Simulation summary

Ge5Te4S (Imm2, orthorhombic), (010) face, outermost layer GeTe, subsurface GeTe, from the bulk band edges | r²SCAN+rVV10 | surface electron affinity (EA) 4.03 eV
Pm-3m NbRh3(110) on F-43m GaSb(110), fit 2 | r²SCAN+rVV10 | d_min (film–substrate) 2.33 angstrom